Simulation summary

optB88-vdW gives Mn3CrO8 (space group C2/m, No. 12) a net moment per formula unit of 1.05 μB.
PBE gives HgMnS2 (space group P3m1, No. 156) (remark: not the ground state) a total spin moment of 5.00 μB per formula unit.
r2SCAN predicts that hexagonal NiMnGe (space group P6_3/mmc, No. 194) has a net moment of 0.00 μB/formula unit.
r2SCAN gives W3Ge4 (space group I4/mmm, No. 139) a magnetic moment of 0.00 μB per formula unit.
r2SCAN+U predicts that manganese metatitanate (space group Cmcm, No. 63) has a total spin moment of 0.00 μB per formula unit.
r2SCAN predicts that Ni6Pd5Co (space group Pmm2, No. 25) (remark: another spin order may be lower) has a net magnetic moment of 8.19 μB/formula unit.
r2SCAN gives NiCoCu6 (space group P-6m2, No. 187) (remark: another spin order may be lower) a magnetic moment of 1.95 μB per formula unit.
r2SCAN gives PdMn2 (space group Pnma, No. 62) a total spin moment per formula unit of 0.20 μB.
r2SCAN+U gives Cu2CaO4 (space group I4_1/amd, No. 141) a net moment of 0.00 μB per formula unit.
TM gives Sn3V2S6Se4 (space group P3m1, No. 156) (remark: another spin order may be lower) a total spin moment per formula unit of 2.06 μB.
r2SCAN+rVV10 gives CdC2N4H8S2Br2 (space group Pnma, No. 62) a total spin moment of 0.00 μB per formula unit.
r2SCAN+U predicts that lithium metavanadate (space group P2_1/c, No. 14) has a total spin moment of 0.00 μB per formula unit.
r2SCAN predicts that BiY3O6 (space group R-3, No. 148) has a magnetic moment per formula unit of 0.00 μB.
PBE gives ScTlS2 (space group P6_3/mmc, No. 194) a total magnetic moment of 0.00 μB per formula unit.
r2SCAN predicts that ZnCuBaAs2 (space group Cccm, No. 66) has a total spin moment of 0.00 μB per formula unit.
r2SCAN predicts that SnNi8Co18 (space group Im-3m, No. 229) has a magnetic moment per formula unit of 40.01 μB.